Calculated properties

Crystal & Symmetry & Method & Calculated optical gap by G0W0 and the Bethe-Salpeter equation [eV] & Energy of the lowest direct exciton by G0W0 and the Bethe-Salpeter equation [eV] & Calculated binding energy of the exciton that the optical gap counts [eV] \\
\hline
monoclinic W$_2$LaAsO$_9$ & C2/c & G0W0 with the Bethe-Salpeter equation (from r²SCAN) & 5.09 & 5.12 & 1.16 \\
Mg2Ge3O8 & P63mc & G0W0 with the Bethe-Salpeter equation (from r²SCAN) & 5.41 & 5.45 & 0.43 \\